First-principles data

crystal & space group & system & method & result \\
\hline
SnB2TiO6 & R-3, no. 148 & (11-20) plane strained biaxially by +1.6%, remaining dimensions unchanged & DFT (PBEsol) & minimum optical phonon frequency ω_min at the Γ point (imaginary modes negative) -84.53 cm^-1; average ε_∞ 5.706; polarization-averaged long-wavelength refractive index 2.389 \\
Ba2AgOsO6 & I4/m, no. 87 & - & HSE06 hybrid DFT & magnitude of the largest Os magnetic moment within atomic spheres 0.42 Bohr magnetons \\
antiperovskite Ni3ZnC & - & - & r2SCAN meta-GGA & atomic volume 10 Å³/atom \\
C10H17Cl4N3V & P-1, no. 2 & - & r2SCAN+rVV10 & electron DOS effective mass 15 m0; conduction band effective density of states N_c at 300 K 1.4e+21 per cm³; splitting between the lowest CB and the next like-spin CB 0.38 eV; effective hole mass for density of states calculations 19 m0; effective valence band density of states (300 K) 2.1e+21 per cm³; splitting between the top valence band and the next same-spin band 0.93 eV \\
Ti4GeN2 & Cmcm, no. 63 & neutral N monovacancy & r2SCAN meta-GGA & change in net magnetic moment per vacancy 0.00 Bohr magnetons \\
Ba2LaCu3O6 & P4/mmm, no. 123 & - & r2SCAN meta-GGA & distance between the nearest copper and oxygen atoms 1.80 angstrom; distance between the nearest lanthanum and oxygen atoms 2.52 angstrom; distance between the nearest barium and oxygen atoms 2.80 angstrom \\
Sn3CuAg2 & R-3c & - & HSEsol & atomic volume 21 Å³/atom \\
Y4CdAuZn2 & Pmm2 & 1 + 1 superlattice & DFT-LDA & calculated band-gap energy 0.0 eV \\